3R-TaS2 in R3m, No. 160
functional: r²SCAN+rVV10
shear modulus: 32 GPa
Young's modulus: 81 GPa

Sr3Ir4Al4 in I-43m, No. 217
functional: r2SCAN
shear modulus: 43.4 GPa
Young's modulus: 114 GPa
Poisson ratio: 0.32
density: 8.12 g/cm³
hydrostatic bulk modulus: 104 GPa
universal anisotropy index: 0.00

SbF3 in P212121
functional: r2SCAN
shear modulus: 9.2 GPa
Young's modulus: 22.5 GPa
Poisson ratio: 0.22
density: 4.57 g/cm³
hydrostatic bulk modulus: 13.0 GPa
universal anisotropy index: 0.27
measured: SbF3 (orthorhombic, Ama2): density = 4.379 g/cm³ (294 K)

BaHo4Si5O17 in P2_1/m, No. 11
functional: r2SCAN
shear modulus: 56.1 GPa
Young's modulus: 146 GPa
Poisson ratio: 0.30
density: 5.62 g/cm³
hydrostatic bulk modulus: 121 GPa
universal anisotropy index: 0.73

Ba6Sr2Au in Fm-3m
functional: r2SCAN
shear modulus: 4.8 GPa
Young's modulus: 12.4 GPa
Poisson ratio: 0.29
density: 3.68 g/cm³
hydrostatic bulk modulus: 9.9 GPa
universal anisotropy index: 2.0

VW2 in I4/mmm, No. 139
functional: r2SCAN
shear modulus: 112 GPa
Young's modulus: 296 GPa
Poisson ratio: 0.32
density: 15.5 g/cm³
hydrostatic bulk modulus: 280 GPa
universal anisotropy index: 0.26

Sn5AsSe4 in I4/m, No. 87
functional: r²SCAN+rVV10
shear modulus: 26.5 GPa
Young's modulus: 68.9 GPa
Poisson ratio: 0.30
density: 6.29 g/cm³
hydrostatic bulk modulus: 57.2 GPa
universal anisotropy index: 2.6

RhB26N27 in Cm, No. 8
functional: r²SCAN+rVV10
shear modulus: 95 GPa
Young's modulus: 232 GPa

NiAs-type IrSb
functional: r2SCAN
shear modulus: 67 GPa
Young's modulus: 178 GPa

Y3Ag3TiS8 in R-3m, No. 166
functional: r2SCAN
shear modulus: 14.9 GPa
Young's modulus: 41.5 GPa
Poisson ratio: 0.39
density: 4.47 g/cm³
hydrostatic bulk modulus: 60.6 GPa
universal anisotropy index: 10

Ca3AuAl3Sn2 in P-62m, No. 189
functional: r2SCAN
shear modulus: 45.1 GPa
Young's modulus: 108 GPa
Poisson ratio: 0.20
density: 5.09 g/cm³
hydrostatic bulk modulus: 59.7 GPa
universal anisotropy index: 0.21

Y11Sn10 in I4/mmm, No. 139
functional: r2SCAN
shear modulus: 37.8 GPa
Young's modulus: 95.4 GPa
Poisson ratio: 0.26
density: 6.21 g/cm³
hydrostatic bulk modulus: 66.4 GPa
universal anisotropy index: 0.14